{"formula": "Fm-3m PbS(100) on P42/nmc ZrO2(001)", "xc": "r2SCAN+rVV10", "work of separation [J/m²]": 0.40, "shortest distance across [Å]": 2.79, "interface dipole [eV]": -0.28}
{"formula": "Mg5CrAs4", "sg": "P-3m1", "xc": "r2SCAN+rVV10", "remark": "the magnetic order is undecided", "magnetic moment [μB per atom]": 0.04}
{"formula": "FePd3Zn2", "sg": "#123", "xc": "r2SCAN", "formation energy [eV per atom]": -0.42}
{"formula": "orthorhombic CaTiO3(001)/orthorhombic Sc2Se3(001) heterojunction", "xc": "r2SCAN+rVV10 with HSE06 band edges", "valence offset (film less substrate) [eV]": -2.08, "conduction offset (film less substrate) [eV]": 0.596}
{"formula": "BaHgZn2", "sg": "#160", "xc": "PBEsol", "lowest optical phonon at the zone centre (negative if imaginary) [cm⁻¹]": 60.75}
{"formula": "BiInAl2Se6", "sg": "#15", "xc": "r2SCAN+rVV10", "formation energy [eV per atom]": -0.73}
{"formula": "BiCuP2Se6", "sg": "#148", "case": "n-type carriers", "xc": "HSE06 + SOC", "Seebeck coefficient at 600 K (doping 1e+18 per cm³) [μV/K]": -607, "Seebeck coefficient at 600 K (doping 1e+19 per cm³) [μV/K]": -411, "Seebeck coefficient at 600 K (doping 1e+20 per cm³) [μV/K]": -229, "Seebeck coefficient at 600 K (doping 1e+21 per cm³) [μV/K]": -63}
{"formula": "RbAlThS4", "sg": "#11", "xc": "r2SCAN + SOC", "r2SCAN gap with the coupling [eV]": 2.67}
{"formula": "PtGaGe", "sg": "#216", "xc": "r2SCAN", "states at the Fermi level [per eV per atom]": 0.31}
{"formula": "KCoIrCl6", "sg": "#5", "xc": "r2SCAN+U+rVV10", "mean Bader basin volume (K) [Å³]": 21.7, "mean Bader basin volume (Co) [Å³]": 10.6, "mean Bader basin volume (Ir) [Å³]": 14.8, "mean Bader basin volume (Cl) [Å³]": 28.8}
{"formula": "BaTeF6", "sg": "#14", "xc": "r2SCAN", "elastic constant (C11) [GPa]": 66.2, "elastic constant (C12) [GPa]": 18.4, "elastic constant (C13) [GPa]": 21.2, "elastic constant (C22) [GPa]": 48.3, "elastic constant (C23) [GPa]": 27.3, "elastic constant (C33) [GPa]": 61.9}
{"formula": "silicon-arsenic-selenium glass (31 at.% Si, 24 at.% As and 45 at.% Se)", "xc": "r2SCAN+rVV10", "remark": "a learned potential made the glass", "mean Born charge (As) [e]": -0.11, "mean Born charge (Se) [e]": -1.27, "mean Born charge (Si) [e]": 1.93}
{"formula": "zinc-blende mercury(II) sulfide", "case": "(001) plane strained biaxially by +3%, remaining dimensions unchanged", "xc": "LDA+SOC", "lowest optical phonon at the zone centre (negative if imaginary) [cm⁻¹]": 150.0}
{"formula": "Cu2HgBeO5", "sg": "#3", "xc": "r2SCAN+rVV10", "remark": "the magnetic order is undecided", "largest atomic moment [μB]": 0.07, "magnetisation [T]": 0.01, "size of the spin polarisation at Fermi level [%]": 16, "lead of parallel spins over the best other order [meV per magnetic atom]": 2}
{"formula": "monoclinic LuNbO4(22-1)/orthorhombic Ag3AsS4(010) heterojunction", "xc": "r2SCAN+rVV10 with HSE06 band edges", "valence offset (film less substrate) [eV]": -1.94, "conduction offset (film less substrate) [eV]": 1.67}
{"formula": "Si17C18", "sg": "R3", "xc": "r2SCAN", "bulk modulus [GPa]": 230}